According to r2SCAN+rVV10, In8As7P [F-43m, no. 216] has a shear modulus of elasticity of 29.2 GPa, a Young's modulus of elasticity of 75.6 GPa, a Poisson's ratio ν of 0.29, a density ρ of 5.51 g/cm3, a bulk modulus (K) of 61.4 GPa and a universal elastic anisotropy (AU) of 0.69.
At the r²SCAN level, CrNpOS2 [C2/m, no. 12] shows a shear modulus of elasticity of 63.5 GPa, a Young's modulus of elasticity of 160 GPa, a Poisson's ratio ν of 0.26, a density ρ of 7.40 g/cm3, a bulk modulus (K) of 111 GPa and a universal elastic anisotropy (AU) of 0.10.